DFT results

Formula  Space group  System  Functional  Remark  Result
Cs<sub>9</sub>In<sub>5</sub>Si<sub>7</sub>O<sub>26</sub>  R3, No. 146  -  r2SCANh  -  enthalpy of formation -2.41 eV atom⁻¹
ZnWO4  P21/c  (010) surface, 11.7 Å film  r²SCAN  doubtful: the cells may differ in a second way, such as a distortion that only some of them made, so their differences needn't come from the stated change  computed VBM–CBM gap 2.70 eV
MgFeRh2C  P4/mmm  -  r²SCAN  -  principal EFG component V<sub>zz</sub> at the Mg site -0.72 ×10²¹ V/m²; Mg quadrupolar asymmetry parameter η<sub>Q</sub> 0.00; modulus of the magnesium nuclear quadrupole coupling e²Qq/h 3.45 MHz; highest Mg NQR frequency 1.04 MHz; principal EFG component V<sub>zz</sub> at the Fe site -11.4 ×10²¹ V/m²; Fe quadrupolar asymmetry parameter η<sub>Q</sub> 0.00
Rh2O2F3  C2/c  -  r²SCAN  -  rhodium 4d density of states at the Fermi energy per eV per rhodium atom 0.49; oxygen 2p density of states at the Fermi energy per eV per oxygen atom 0.30; fluorine 2p density of states at the Fermi energy per eV per fluorine atom 0.047
Pt2Te2Se5S3  P1  -  optB88-vdW  doubtful: it includes the strain energy of another functional's geometry  mixing energy relative to PtTeSe<sub>4</sub> and PtTeS<sub>4</sub> in the C2/m structure 2.271 meV atom⁻¹
BaGdO<sub>3</sub>(10-10) surface  R-3c, No. 167  7.1 Å thick  GGA-PBEsol  -  avg. NN distance r<sub>NN</sub> 2.207 Å; distance between the top and bottom atomic planes of the slab 6.307 Å; minimum atomic pair distance r<sub>min</sub> 2.013 Å
HfV<sub>2</sub>SSe<sub>5</sub>  P3m1, No. 156  -  HSE06+D3(BJ)  -  maximum site-projected spin moment 1.332 Bohr magnetons
NaNi<sub>3</sub>O<sub>6</sub>  C2/m, No. 12  -  r2SCAN+U shifted to the HSE06 gap  -  computed absorption onset relative to the band gap 0.07 eV; direct optical absorption onset E<sub>onset</sub> at 10 μm⁻¹ 3.20 eV; direct absorption coefficient at 589 nm 0.00 per μm; theoretical maximum power conversion efficiency of a 0.5 μm thick solar cell from direct absorption 13.0 %
La<sub>3</sub>AuO<sub>6</sub>  P2/m, No. 10  -  evGW0@r2SCAN  -  computed direct band gap 3.833 eV
CH<sub>3</sub>EuO<sub>7</sub>S  P4<sub>3</sub>, No. 78  -  r2SCAN+rVV10  -  m*<sub>DOS</sub> (electrons) 18 m₀; N<sub>c</sub> at 300 K 1.9e+21 cm⁻³; CB1–CB2 separation within the CBM spin channel 0.00 eV; separation between E<sub>c</sub>↑ and E<sub>c</sub>↓ 3.92 eV; hole mass 33 m₀; hole density-of-states effective mass 16 m₀
SrMg<sub>2</sub>Sn<sub>2</sub>  P4/nmm, No. 129  -  r²SCAN  -  average net Bader charge per Sr atom 1.41 e; average net Bader charge per Mg atom 1.46 e; average net Bader charge per Sn atom -2.16 e
Rb2EuI4  Pbam  -  r2SCAN+rVV10  -  separation of the two highest valence bands in the VBM spin channel 0.00 eV; energy offset to the valence-band maximum of the other spin channel 2.69 eV
Fr3Pt2O4  Cmcm  -  r²SCAN  -  separation of the two highest valence bands in the VBM spin channel 0.00 eV
MgBeSi<sub>2</sub>As<sub>4</sub>  I-4, No. 82  -3% equibiaxial strain in (001), other strain components zero  LAK  -  reciprocal of the direction-averaged inverse hole effective mass 0.300 m₀; ΔE vs. the undeformed cell 21.38 meV atom⁻¹; average in-plane normal stress (+ tensile, − compressive) -5.570 GPa
HgGa<sub>2</sub>O<sub>4</sub>(001) surface  C2/m, No. 12  -  r²SCAN  -  E<sub>surf</sub> 0.79 J m⁻²
CsAc(CO<sub>3</sub>)<sub>2</sub>  C2/c, No. 15  -  r²SCAN  -  44 component of the elastic stiffness tensor in Voigt notation 10.3 GPa; 55 component of the elastic stiffness tensor in Voigt notation 14.6 GPa; 66 component of the elastic stiffness tensor in Voigt notation 53.6 GPa; 15 component of the elastic stiffness tensor in Voigt notation 5.2 GPa; 25 component of the elastic stiffness tensor in Voigt notation -1.4 GPa; 35 component of the elastic stiffness tensor in Voigt notation 6.8 GPa
MnFePtNi  P4mm, No. 99  -  DFT-LDA  not the ground state  magnetic moment per atom 1.83 μB/atom
MgZr<sub>3</sub>  Pmmn, No. 59  -  r²SCAN  -  hyperbolic window width 0.00 eV; ⟨ε<sub>2</sub>^inter⟩ (800–2500 nm) 48
Ca<sub>7</sub>BeNb<sub>8</sub>F<sub>48</sub>  P1, No. 1  -  r²SCAN  -  ρ<sub>calc</sub> 2.79 g/cm³; energy relative to competing phases 54 meV atom⁻¹; energy of cohesion 5.32 eV atom⁻¹
CaSnS<sub>2</sub>  P4/mmm, No. 123  -  GGA-PBEsol  -  incompressibility 62 GPa
LiAl5Te4  I-4  neutral Li vacancy, Li-rich  r2SCAN+rVV10  -  E<sub>form</sub> 2.11 eV
LaO2  Amm2  (010) surface, 5.6 Å film  HSE  -  E<sub>surf</sub> 1.06 J m⁻²
Ca<sub>8</sub>PtIn<sub>2</sub>  C2/m, No. 12  -  r²SCAN  -  absorption cross section per unit volume of a small sphere in water from 400 to 700 nm 32 μm²/μm³; absorption cross section per unit volume of a small sphere in water from 700 to 1350 nm 6.4 μm²/μm³
VMoB3  Amm2  Amm2 order with 39% unlike pairs  MACE-MPA-0 (machine-learned potential)  -  enthalpy of formation -0.59 eV atom⁻¹
Fr8I3Br4  C2/m  -  r2SCAN+rVV10  -  total m<sub>s</sub> (with SOC) 0.92 μB per formula unit
Li<sub>4</sub>UO<sub>5</sub>  I4/m, No. 87  interstitial lithium (Li<sub>i</sub>)  r2SCAN with HSE06 band edges  -  spectral width of the emission at T = 300 K (h⁺ capture, initial q = 0) 0.46 eV
Rb2CrS2  Immm  -  HSE  -  computed VBM–CBM gap 2.69 eV
AgIn<sub>2</sub>AsTe<sub>2</sub>(116) surface  I-4m2, No. 119  terminated by AgIn<sub>2</sub>AsTe<sub>2</sub> over AgIn<sub>2</sub>AsTe<sub>2</sub>  r2SCAN+rVV10  -  E<sub>surf</sub> 0.47 J m⁻²
α-krypton difluoride  -  -  r2SCAN+rVV10  -  computed direct gap E<sub>g</sub>^dir 3.62 eV
NbCoSn half-Heusler  -  negative charge carriers (e⁻)  r2SCAN + spin-orbit coupling  The undoped crystal's own electrons and holes change the coefficient by 10 μV/K or more up to 10¹⁹ per cm³ at 900 K, and the second set's often at heavier doping and lower temperature too. Those values hang on the gap, and on giving electrons and holes the same relaxation time. HSE06 gives these bands a gap of 1.41 eV  Seebeck coefficient at 300 K and a carrier concentration of 1e+18 cm⁻³ -635 μV/K; Seebeck coefficient at 300 K and a carrier concentration of 1e+19 cm⁻³ -437 μV/K; Seebeck coefficient at 300 K and a carrier concentration of 1e+20 cm⁻³ -246 μV/K; Seebeck coefficient at 300 K and a carrier concentration of 1e+21 cm⁻³ -100 μV/K
CdMg4S2Se3  R3m  -  r2SCAN-L  -  computed VBM–CBM gap 2.48 eV
K2ZnPb  Cmcm  -  r2SCAN shifted to the HSE06 gap  -  zero-frequency electronic refractive index 3.41; high-frequency dielectric constant 11.6; n at 589 nm 4.38; long-wavelength birefringence 0.819; birefringence Δn at 589 nm 2.067; direct optical absorption onset E<sub>onset</sub> at 1 μm⁻¹ 0.82 eV